First-principles data

AlMg$_3$ (space group Pm-3m, no. 221) | r²SCAN (remark: the crystal is unstable) | energy given off on taking up solid Al: 0.14 eV per Al atom